Q: What does r2SCAN+U give for triclinic Ca2Cu(Te2O4F2)(TeO3)2 (P-1)?
A: The Neel temperature is 0.96 K, the mean field temperature is 7.4 K, the Curie Weiss temperature is -7.4 K, the magnon bandwidth is 3.8 meV and the fastest magnon speed is 3.1 km/s.

Task: estimate the r²SCAN result for tetragonal SrVH2O (I4/mcm).
Answer: Neel temperature 622 K, mean field temperature 880 K, Curie Weiss temperature -822 K, magnon bandwidth 164 meV, fastest magnon speed 72 km/s and slowest magnon speed 44 km/s

Task: estimate the r²SCAN result for tetragonal Ca3Fe2O5Cl2 (I4/mmm).
Answer: Neel temperature 627 K, mean field temperature 1250 K, Curie Weiss temperature -1250 K, magnon bandwidth 141 meV and fastest magnon speed 51 km/s

Task: estimate the r²SCAN result for hexagonal Zr3Co2NiAl3 (P-62m).
Answer: Neel temperature 302 K, mean field temperature 430 K, magnon bandwidth 519 meV and fastest magnon speed 140 km/s